Crystal	Space group	Functional	Hyperbolic bandwidth [eV]	Mean imaginary dielectric constant ε₂ due to interband transitions at wavelengths of 800 to 2500 nm
NiIrTe6	R-3	DFT-r2SCAN	0.00	52
La2SiN3	Cmce, no. 64	DFT-r2SCAN	0.00	8.8
ScMgAl2	P4/mmm, no. 123	DFT-r2SCAN	0.00	21
Ca2IrGa2	C2/c, no. 15	DFT-r2SCAN	0.00	33